DFT results

| Formula | Space group | Method | Result |
|---|---|---|---|
| Ba$_{2}$SrPbHf$_{4}$O$_{12}$ | I4/mmm | GGA-PBE | unit-cell volume (40 atoms) 579.8 Å³ |
| Sr$_{7}$Ru$_{2}$O$_{12}$ | R32 | r²SCAN | unit cell volume (hexagonal axes, Z = 3) 949.4 Å³ |
| HfNb$_{3}$Sn$_{2}$C$_{2}$ | P3m1 | r²SCAN | conventional cell volume 129.5 Å³; number of atoms in the cell 8 |
| InTe | C2/m | HSE06+D3(BJ) | unit cell volume (Z = 4) 271.1 Å³ |
| Ca$_{6}$Pd$_{2}$Ge | P$\bar{6}$2m | r²SCAN | unit cell volume (Z = 1) 248.2 Å³ |
| Mg$_{2}$HfZrO$_{6}$ | P4/mmm | MACE-MPA-0 (machine-learned potential) | cell volume V 137.0 Å³; number of atoms in the cell 10 |
| CsRbPdH$_{2}$ | Cmcm | r²SCAN | cell volume V (20 atoms) 509.3 Å³; volume per atom 25.46 Å³ |
| Cr$_{2}$PBr$_{2}$I | Pmm2 | LDA | volume of the unit cell 139.0 Å³; number of atoms in the cell 6 |
| K$_{3}$BS$_{3}$O$_{12}$ | Ibca | r²SCAN | unit cell volume 2268 Å³; number of formula units Z 8 |
| ZrSn$_{4}$S$_{4}$Se$_{6}$ | P3m1 | r2SCAN+D3(BJ) | cell volume V 372.5 Å³; number of atoms in the cell 15; volume per atom 24.83 Å³ |
| Y2CoNiC | P4/mmm | r²SCAN | conventional cell volume 86.05 Å³; number of atoms in the cell 5; volume per atom 17.21 Å³ |
| MnFe$_{6}$Ge$_{6}$ | P6/mmm | GGA-PBEsol | conventional cell volume (Z = 1) 166.0 Å³; volume per atom 12.77 Å³ |
| CuSbTe3 | Cmc21 | MACE-MPA-0 (machine-learned potential) | cell volume 637.5 Å³; number of formula units Z 4; volume per atom 31.88 Å³ |
| CsNaTlBi | R3m | LDA | volume of the unit cell (hexagonal axes, Z = 3) 444.0 Å³; volume per atom 37.00 Å³ |
| LiSrRu$_{2}$O$_{8}$ | C2/m | r²SCAN | conventional cell volume (Z = 2) 355.9 Å³; volume per atom 14.83 Å³ |
| perovskite MgGeO3 | Pnma | HSE | unit cell volume (Z = 4) 182.4 Å³; volume per atom 9.122 Å³ |
| Li$_{2}$Ba$_{3}$Cu$_{2}$MgGe$_{2}$SiS$_{12}$ | P1 | r²SCAN | unit cell volume (Z = 1) 538.4 Å³; volume per atom 23.41 Å³ |
| KCdIrH$_{6}$ | F$\bar{4}$3m | N12 | conventional cell volume (Z = 4) 377.6 Å³ |
| CdCu5 | P6/mmm | GGA-PBE | volume of the unit cell 86.58 Å³; number of atoms in the cell 6 |
| KLiCeS$_{3}$ | P2$_{1}$/m | r2SCAN+rVV10 | cell volume (Z = 2) 305.9 Å³; volume per atom 25.49 Å³ |
| ZrSiO$_{4}$ | P4/nbm | GGA-PBEsol | conventional cell volume 116.0 Å³; number of atoms in the cell 12; volume per atom 9.669 Å³ |
| Ba$_{20}$OTe$_{19}$ | P$\bar{1}$ | r2SCAN+rVV10 | cell volume V 3422 Å³; number of formula units Z 2; volume per atom 42.78 Å³ |
| PbHgSe$_{2}$ | Pnma | PET-OMAD-S (machine-learned potential) | cell volume 432.1 Å³; number of atoms in the cell 16 |
| Sc$_{5}$Tl$_{3}$ | I4/mcm | r²SCAN | conventional cell volume 758.1 Å³; number of formula units Z 4 |
| Rb$_{3}$Co$_{3}$F$_{14}$ | P$\bar{1}$ | r2SCAN+U | unit cell volume 299.8 Å³; number of atoms in the cell 20 |
| LaNi$_{8}$P$_{2}$ | C2/m | r²SCAN | unit cell volume (Z = 2) 274.8 Å³; volume per atom 12.49 Å³ |
| KZnP$_{3}$O$_{9}$ | R3 | r²SCAN | conventional cell volume (hexagonal axes) 625.4 Å³; number of formula units Z 3 |
| MgSn$_{2}$Se$_{3}$ | P$\bar{3}$m1 | PET-OMAD-S (machine-learned potential) | volume of the unit cell 146.7 Å³; number of atoms in the cell 6 |
| Ca$_{2}$Pt$_{3}$O$_{8}$ | R$\bar{3}$m | r²SCAN | cell volume (hexagonal axes, Z = 3) 515.2 Å³ |
| Sr$_{2}$CdAs$_{2}$ | Cmc2$_{1}$ | r2SCANh | unit-cell volume (20 atoms) 578.6 Å³; volume per atom 28.93 Å³ |
| MgScSbO$_{5}$ | Cmc2$_{1}$ | r2SCAN+rVV10 | cell volume V (Z = 4) 404.5 Å³ |
| perovskite-type YRh3B | Pm-3m | r²SCAN | unit-cell volume (Z = 1) 72.80 Å³ |